First-principles data

With r2SCAN+rVV10, we obtain for Cs$_3$VS$_4$ (Pnma) a C$_{11}$ of 33.3 GPa, a C$_{12}$ of 15.5 GPa, a C$_{13}$ of 12.3 GPa, a C$_{22}$ of 26.7 GPa, a C$_{23}$ of 15.2 GPa and a C$_{33}$ of 34.0 GPa. Calculations on SrBi2Te4 (R-3m) with r2SCAN+rVV10 yield a vibrational Helmholtz energy A$_{vib}$ at 50 K of 14 meV atom⁻¹, a vibrational Helmholtz energy A$_{vib}$ at 100 K of 5 meV atom⁻¹, a vibrational Helmholtz energy A$_{vib}$ at 200 K of -28 meV atom⁻¹, a vibrational Helmholtz energy A$_{vib}$ at 298 K of -73 meV atom⁻¹, a vibrational Helmholtz energy A$_{vib}$ at 600 K of -256 meV atom⁻¹ and a vibrational Helmholtz energy A$_{vib}$ at 1000 K of -559 meV atom⁻¹.